[DFT-r2SCAN] Ca2NiPt4Ge3 (space group P-4m2): principal EFG component Vzz at the Ca site = 1.24 ×10²¹ V/m², (Vxx − Vyy)/Vzz at the Ca site = 0.39, magnitude of the Ca quadrupole coupling constant = 1.22 MHz, highest NQR transition frequency for Ca = 0.258 MHz, principal EFG component Vzz at the Ni site = -3.61 ×10²¹ V/m², (Vxx − Vyy)/Vzz at the Ni site = 0.00